First-principles data

Calculations on Lu$_3$NiGa$_5$ (P$\bar{6}$2m) with DFT-r2SCAN yield an ε$_2$ at 3 eV excluding the intraband (Drude) term of 20 and an ε$_2$ at 5 eV excluding the intraband (Drude) term of 8.5.
Calculations on orthorhombic PbHo2S4 (Pnma) with DFT-r2SCAN yield a Pb-site V$_{zz}$ of -6.25 ×10²¹ V/m² and an EFG asymmetry parameter η at the Pb site of 0.36.
Calculations on a (10$\bar{1}$0)-oriented surface of ZrRhGa (P$\bar{6}$2m) (Ga-terminated, with Rh beneath) with DFT-r2SCAN yield an E$_{vac}$ − E$_F$ of 4.58 eV.
Calculations on Ba$_4$Ga$_4$SnSe$_{12}$ (P$\bar{4}$2$_1$c) with r²SCAN+rVV10 yield a mean Bader charge on barium atoms of 1.49 e, a mean Bader charge on gallium atoms of 1.06 e, a mean Bader charge on tin atoms of 1.29 e and a mean Bader charge on selenium atoms of -0.96 e.